When MoIrP (molybdenum iridium phosphide) (space group P$\bar{6}$2m, hexagonal) is calculated with PBE, the total spin moment per formula unit is 0.00 μB. We ran r2SCAN on ScMn2O4 (space group Imma) and found that its total spin moment per formula unit is 0.00 μB. We ran PBEsol on ScFe4AlN2 (space group P-6m2) (remark: not the ground state) and found that its net moment per formula unit is 1.77 μB. We ran HSE06 on Ge1 Hg1 Li2 O4 (space group Pmn21) and found that its net moment is 0.00 μB/formula unit. When ScAc3O6 (space group R3) is calculated with r2SCAN, the net magnetic moment per f.u. is 0.00 Bohr magnetons. We ran PBEsol on MnNi$_2$Al$_4$ intermetallic (space group R$\bar{3}$m, rhombohedral) (remark: other calculations of this phase find no net moment) and found that its net moment per formula unit is 1.85 μB. We ran r2SCAN on Mo2ReAl (space group Fm-3m) and found that its total magnetic moment is 0.00 μB/formula unit. When the hafnium zinc boride Hf2ZnB2 (space group P-6m2) is calculated with r2SCAN, the magnetic moment per formula unit is 0.00 μB.